First-principles data

- Bi2B9SeS8 in P-3m1, #164: r²SCAN+rVV10 volume of the unit cell 1388 Å³, number of formula units Z 4
- Sn2Ge3Si3 in P3m1, #156: r2SCAN meta-GGA cell volume V 196.9 Å³, number of formula units Z 1, volume per atom 24.62 Å³
- Hf2Nb2C3 in C2/m, #12: r2SCAN meta-GGA unit-cell volume 188.0 Å³, number of formula units Z 2, volume per atom 13.43 Å³
- PbHgSSe in P4/mmm: AM05 unit cell volume (4 atoms) 97.87 Å³, volume per atom 24.47 Å³
- V5S4 in I4/m, #87: PET-OMat-S (machine-learned potential) unit cell volume (Z = 2) 254.9 Å³
- K2CdPbO4 in P2/m, #10: DFT (PBEsol) unit-cell volume 121.6 Å³, number of formula units Z 1
- Ta2B in I4/mcm: r2SCAN meta-GGA volume of the unit cell (12 atoms) 163.0 Å³, volume per atom 13.58 Å³
- VW2Cr in P4/mmm, #123: r2SCAN meta-GGA volume of the unit cell (4 atoms) 56.12 Å³
- TiCl4 in P2/c, #13: PET-MAD-S 1.6+D3(BJ) (machine-learned potential) volume of the unit cell 247.7 Å³, number of formula units Z 2
- Li2EuGeS4 in I-42m, #121: DFT-LDA unit cell volume (Z = 2) 302.1 Å³, volume per atom 18.88 Å³
- TaCr3Ga2C2 in P3m1, #156: r2SCAN meta-GGA unit cell volume (Z = 1) 100.4 Å³, volume per atom 12.55 Å³
- ZrV2H4 in I41/a, #88: PET-OMat-S (machine-learned potential) unit cell volume 234.8 Å³, number of formula units Z 4
- HgAsP in C2221, #20: r²SCAN+rVV10 cell volume V (Z = 8) 569.3 Å³
- Au2Sn2O3 in P21/c: r²SCAN+rVV10 unit cell volume (Z = 4) 420.0 Å³
- BiSbSSe2 in Cm, #8: r²SCAN+D3(BJ) volume of the conventional unit cell 545.7 Å³, number of atoms in the cell 20
- Fe2Ni5Ir2 in C2/m, #12: r2SCAN meta-GGA unit-cell volume 214.2 Å³, number of atoms in the cell 18